DFT (r2SCAN) gives X1-lanthanum monosilicate an occupation n_2p per O atom of 4.9 and an occupied O 2p band centre relative to the VBM of -1.77 eV. r²SCAN+rVV10 predicts that Hf2BCl2 (R-3m) has an occupation n_5d per Hf atom of 2.7, a centre of gravity of the occupied Hf 5d states with respect to the Fermi energy of -3.37 eV, an occupation n_2p per B atom of 2.7, a centre of gravity of the occupied B 2p states with respect to the Fermi energy of -2.40 eV, an occupation n_3p per Cl atom of 5.3 and a centre of gravity of the occupied Cl 3p states with respect to the Fermi energy of -5.80 eV. r²SCAN+rVV10 gives K4Ru2OBr10 (I4/mmm) an occupation n_3p per K atom of 6.0, an occupied K 3p band centre relative to the VBM of -12.46 eV, an occupation n_4d per Ru atom of 6.4, an occupied Ru 4d band centre relative to the VBM of -2.50 eV, an occupation n_2p per O atom of 4.5 and an occupied O 2p band centre relative to the VBM of -6.21 eV. DFT (r2SCAN) gives Zr4C2SbTe (P-6m2, #187) an occupation n_4d per Zr atom of 3.0, an occupation n_2p per C atom of 3.3, a centre of gravity of the occupied C 2p states with respect to the Fermi energy of -3.25 eV, an occupation n_5s per Sb atom of 1.6, a centre of gravity of the occupied Sb 5s states with respect to the Fermi energy of -9.74 eV and an occupation n_5p per Sb atom of 3.6. DFT (r2SCAN) gives MgCo6As2P2 (Amm2, #38) an occupation n_3d per Co atom of 8.0, a centre of gravity of the occupied Co 3d states with respect to the Fermi energy of -2.09 eV, an occupation n_4s per As atom of 1.6, a centre of gravity of the occupied As 4s states with respect to the Fermi energy of -12.31 eV, an occupation n_4p per As atom of 3.9 and a centre of gravity of the occupied As 4p states with respect to the Fermi energy of -4.81 eV. DFT (r2SCAN) predicts that Y3CuGeS7 (P6_3, #173) has an occupation n_4d per Y atom of 1.7, an occupation n_3d per Cu atom of 9.7, an occupied Cu 3d band centre relative to the VBM of -1.77 eV, an occupation n_4s per Ge atom of 1.2, an occupied Ge 4s band centre relative to the VBM of -10.38 eV and an occupation n_4p per Ge atom of 2.2. DFT (r2SCAN) gives LaRhSe (P3m1, #156) an occupation n_5d per La atom of 2.0, a centre of gravity of the occupied La 5d states with respect to the Fermi energy of -3.10 eV, an occupation n_4f per La atom of 0.2, a centre of gravity of the occupied La 4f states with respect to the Fermi energy of -1.87 eV, an occupation n_4d per Rh atom of 8.4 and a centre of gravity of the occupied Rh 4d states with respect to the Fermi energy of -2.12 eV. r²SCAN+rVV10 gives K2CdSbH (P21/m) an occupation n_3p per K atom of 6.0, an occupied K 3p band centre relative to the VBM of -14.74 eV, an occupation n_4d per Cd atom of 10, an occupied Cd 4d band centre relative to the VBM of -8.60 eV, an occupation n_5s per Sb atom of 1.8 and an occupied Sb 5s band centre relative to the VBM of -8.34 eV. DFT (r2SCAN) gives MgZrNiRh (F-43m, #216) an occupation n_4d per Zr atom of 3.2, a centre of gravity of the occupied Zr 4d states with respect to the Fermi energy of -2.75 eV, an occupation n_3d per Ni atom of 8.9, a centre of gravity of the occupied Ni 3d states with respect to the Fermi energy of -2.02 eV, an occupation n_4d per Rh atom of 8.5 and a centre of gravity of the occupied Rh 4d states with respect to the Fermi energy of -2.94 eV. r²SCAN+rVV10 gives Tl2UNpS6 (P2_1/c, #14) an occupation n_6d per Np atom of 2.3, an occupation n_5f per Np atom of 3.9, an occupied Np 5f band centre relative to the VBM of -1.07 eV, an occupation n_3p per S atom of 4.3 and an occupied S 3p band centre relative to the VBM of -2.20 eV. DFT (r2SCAN) gives AgZn2In2 (C2/c, #15) an occupation n_5p per In atom of 2.5 and a centre of gravity of the occupied In 5p states with respect to the Fermi energy of -3.23 eV. DFT (r2SCAN) predicts that Y6PdAu5 (Cmmm, #65) has an occupation n_4d per Y atom of 2.1, a centre of gravity of the occupied Y 4d states with respect to the Fermi energy of -2.57 eV, an occupation n_4d per Pd atom of 9.3, a centre of gravity of the occupied Pd 4d states with respect to the Fermi energy of -3.17 eV, an occupation n_5d per Au atom of 9.6 and a centre of gravity of the occupied Au 5d states with respect to the Fermi energy of -5.08 eV.